Crystal	Symmetry	Functional	Result
NaErSe2	Fd-3m	GGA-PBE	unit-cell volume 1622 Å³; number of atoms in the cell 64
Cu2CdZn3Ga2S8	P1	r²SCAN	unit cell volume (16 atoms) 315.8 Å³